Calculated properties

Crystal	Symmetry	Functional	Result
orthorhombic Mg5ZnIn6	Immm	r2SCAN	N(E_F) 0.36 per eV per atom
ScInTeO6	P312	r2SCAN	electron occupation of the 5s subshell per tellurium atom 0.7; centre of gravity of the occupied Te 5s states with respect to the top of the valence band -9.10 eV; electron occupation of the 5p subshell per tellurium atom 1.2; centre of gravity of the occupied Te 5p states with respect to the top of the valence band -5.10 eV; electron occupation of the 2p subshell per oxygen atom 5.0; centre of gravity of the occupied O 2p states with respect to the top of the valence band -2.19 eV
tetragonal HfZn2Ga	P4/mmm	r2SCAN	reflectivity for light of wavelength 450 nm 54 %; reflectivity for light of wavelength 550 nm 52 %; reflectivity for light of wavelength 633 nm 44 %; reflectivity for light of wavelength 650 nm 43 %
HfZrCu6	Pmm2	r2SCAN	σ_abs/V for a small spherical nanoparticle in water at λ = 400–700 nm 17 μm²/μm³; σ_abs/V for a small spherical nanoparticle in water at λ = 700–1350 nm 5.5 μm²/μm³